PdNa<sub>2</sub>Cl<sub>4</sub> in P4/ncc, no. 130
functional: r2SCAN
CBM effective mass: 1.50 m_0